Simulation summary

According to r2SCAN+rVV10, CrWO6 in #6 (remark: doubtful) has a unit cell volume of 94.07 Å³, a number of atoms in the cell of 8 and a volume per atom of 11.76 Å³.
At the PBE+D3(BJ) level, InLiSe2 in #156 shows a unit cell volume of 101.9 Å³ and a number of formula units Z of 1.
At the DFT (PBEsol) level, AlAuFe3B7 in #6 shows a conventional cell volume (12 atoms) of 110.7 Å³.
At the DFT (PBE) level, Cd2ZnSe2Te in #156 shows a cell volume V of 176.8 Å³ and a number of atoms in the cell of 6.
At the r2SCAN meta-GGA level, LiNp2VO8 in Cmmm shows a cell volume V of 291.1 Å³, a number of formula units Z of 2 and a volume per atom of 12.13 Å³.
According to r2SCAN+rVV10, SnGaAgSe4 in #82 has a unit-cell volume (14 atoms) of 373.8 Å³ and a volume per atom of 26.70 Å³.
According to r2SCAN meta-GGA, SnIn2Ca5 in #140 has a unit-cell volume of 1038 Å³ and a number of formula units Z of 4.
At the PBE+D3(BJ) level, Cd2SSe in #9 shows a volume of the conventional unit cell of 872.3 Å³ and a number of formula units Z of 8.
According to DFT (PBE), GeSi5 in P3m1 has a cell volume of 125.6 Å³ and a number of atoms in the cell of 6.
According to r2SCAN+U, IrNiLu2O6 double perovskite has a cell volume of 220.4 Å³ and a number of atoms in the cell of 20.
According to PET-OMat-S (machine-learned potential), SrMgZn2Ge2 in C2/m has a unit cell volume (12 atoms) of 254.7 Å³.
At the r2SCAN+U level, NaNi3O6 in C2/m shows a volume of the conventional unit cell (Z = 2) of 223.8 Å³.